Calculated properties

Q: What does r2SCAN meta-GGA give for tetragonal ordered MgSe0.5S0.5 (P-4m2)?
A: The theoretical density is 2.71 g/cm3, the ΔE vs. competing phases is 26 meV atom⁻¹ and the crystal binding energy relative to isolated atoms is 3.77 eV/atom.

Q: What does r2SCAN+rVV10 give for amorphous Ge50S25Se25 (remark: a learned potential made the glass)?
A: The mass per unit volume is 4.23 g/cm3.

Task: estimate the r2SCAN meta-GGA result for tetragonal LaMg4Ag2 (P4_2/mnm).
Answer: theoretical density 4.69 g/cm3, ΔE vs. competing phases -6 meV atom⁻¹, crystal binding energy relative to isolated atoms 2.58 eV/atom and N(EF) 0.48 per eV per atom

Q: What does r2SCAN+rVV10 give for melt-quenched amorphous (La2O3)0.235(TiO2)0.383(HfO2)0.21(SiO2)0.173 (remark: a learned potential made the glass)?
A: The density (d) is 5.663 g/cm3, the Young's modulus E is 94.6 GPa, the mean number of nearest neighbours around a cation is 6.06, the average nearest-neighbor bond length is 2.205 Å and the formation energy is -3.56 eV/atom.

Task: estimate the r2SCAN meta-GGA result for monoclinic Hf8C4N3 (C2/m).
Answer: theoretical density 13.05 g/cm3, ΔE vs. competing phases 0 meV atom⁻¹, crystal binding energy relative to isolated atoms 7.80 eV/atom and N(EF) 0.21 per eV per atom

Q: What does r2SCAN meta-GGA give for tetragonal ordered HgSn0.5Si0.5P2 (I-4)?
A: The theoretical density is 6.00 g/cm3, the ΔE vs. competing phases is 16 meV atom⁻¹ and the crystal binding energy relative to isolated atoms is 2.86 eV/atom.

Task: estimate the r2SCAN+rVV10 result for hexagonal La6AlTe2 (P-62m).
Answer: theoretical density 6.40 g/cm3

Task: estimate the r2SCAN meta-GGA result for hexagonal ErMn3Fe3Sn6 (P6mm).
Answer: theoretical density 8.46 g/cm3, ΔE vs. competing phases 37 meV atom⁻¹ and N(EF) 0.52 per eV per atom

Q: What does r2SCAN meta-GGA give for hexagonal U2Co3Ge (P6_3/mmc)?
A: The theoretical density is 13.8 g/cm3.

Task: estimate the r2SCAN meta-GGA result for orthorhombic CaZnO2 (Pnma).
Answer: theoretical density 4.80 g/cm3, ΔE vs. competing phases 34 meV atom⁻¹ and crystal binding energy relative to isolated atoms 4.70 eV/atom

Task: estimate the r2SCAN meta-GGA result for V2WO6 (P42/mnm).
Answer: theoretical density 6.69 g/cm3, ΔE vs. competing phases -20 meV atom⁻¹ and crystal binding energy relative to isolated atoms 6.36 eV/atom
Experiment gives it a density of 6560 kg/m³, or 6.56 g/cm³.

Task: estimate the HSE06 hybrid DFT result for tetragonal MnOs2O6 (P4_2/mnm).
Answer: theoretical density 9.26 g/cm3 and ΔE vs. competing phases 12 meV atom⁻¹

Q: What does r2SCAN meta-GGA give for LiIrSe2 (R-3m)?
A: The theoretical density is 7.953 g/cm3, the mean nearest-neighbour distance is 2.589 Å, the lattice parameter along the a axis is 3.767 Å, the lattice parameter c is 18.20 Å and the mean bond length between the Se site and its 6 nearest neighbours is 2.659 Å.

Q: What does r2SCAN+rVV10 give for Ag3Au3Ge10P12 (C2)?
A: The theoretical density is 6.14 g/cm3, the ΔE vs. competing phases is 23 meV atom⁻¹ and the crystal binding energy relative to isolated atoms is 3.78 eV/atom.

Q: What does r2SCAN+rVV10 give for melt-quenched amorphous Ge30As21Se49 (remark: a learned potential made the glass)?
A: The density (d) is 4.509 g/cm3, the Young's modulus E is 24.487 GPa, the mean coordination number is 2.793, the average nearest-neighbor bond length is 2.424 Å and the formation energy is -0.107 eV/atom.

Task: estimate the r2SCAN+rVV10 result for amorphous Bi56Pb44 oxide (remark: a learned potential made the glass).
Answer: density (d) 8.029 g/cm3, Young's modulus E 29.3 GPa, mean number of nearest neighbours around a cation 4.40, average nearest-neighbor bond length 2.277 Å and formation energy -1.22 eV/atom

Q: What does r2SCAN+rVV10 give for PaC (Fm-3m)?
A: The theoretical density is 12.37 g/cm3, the ΔE vs. competing phases is -52 meV atom⁻¹, the crystal binding energy relative to isolated atoms is 7.86 eV/atom and the N(EF) is 0.76 per eV per atom.

Q: What does r2SCAN meta-GGA give for trigonal In2Al2NSb3 (P3m1)?
A: The theoretical density is 5.078 g/cm3, the mean nearest-neighbour distance is 2.487 Å, the lattice parameter along the a axis is 4.222 Å, the lattice parameter c is 14.04 Å and the mean bond length between the Sb site and its 4 nearest neighbours is 2.685 Å.

Task: estimate the r2SCAN meta-GGA result for tetragonal Fe7Co (I4/mmm).
Answer: theoretical density 8.06 g/cm3

Task: estimate the r2SCAN meta-GGA result for orthorhombic Mo2Si (Fddd).
Answer: theoretical density 8.44 g/cm3, ΔE vs. competing phases 41 meV atom⁻¹, crystal binding energy relative to isolated atoms 5.63 eV/atom and N(EF) 0.52 per eV per atom

Task: estimate the r2SCAN meta-GGA result for trigonal Sr2CaO3 (P-3m1).
Answer: theoretical density 4.55 g/cm3, ΔE vs. competing phases 25 meV atom⁻¹ and crystal binding energy relative to isolated atoms 5.40 eV/atom

Task: estimate the r2SCAN meta-GGA result for tetragonal Fe7Al (I4/mmm).
Answer: theoretical density 7.31 g/cm3

Q: What does a learned potential give for melt-quenched amorphous Ge36Si7Sb5Te8.8Se43.2?
A: The mass per unit volume is 4.580 g/cm3, the number density is 34.664 atoms/nm³ and the mean coordination number is 2.960.

Q: What does r2SCAN+rVV10 give for melt-quenched amorphous (SnO2)0.734(Ga2O3)0.139(Al2O3)0.127 (remark: a learned potential made the glass)?
A: The mass per unit volume is 5.81 g/cm3.